## ScIn₂AlN₄ (space group I4̄)
PET-OMat-S (machine-learned potential) results
lowest ω_opt(Γ) (< 0 if imaginary): 136.9 1/cm